Calculated properties

- Li2YReO6 (R3, #146): r²SCAN (remark: without LO-TO splitting) highest zone-center phonon 863 cm⁻¹
- Lu4Zn15 (Pmmm): r²SCAN volume 17.0 Å³ per atom